Simulation summary

GeZrO3 (space group Amm2) by DFT (PBE) -> cell volume 144.2 Å³, number of formula units Z 2
Li3HF2 (space group P-3m1) by DFT (PBEsol) -> cell volume 48.12 Å³, number of formula units Z 1, volume per atom 8.020 Å³